Simulation summary

compound, symmetry, method, unit cell volume [Å³], number of formula units Z
NaScAs2O7, C2, r²SCAN+rVV10, 284.2, 2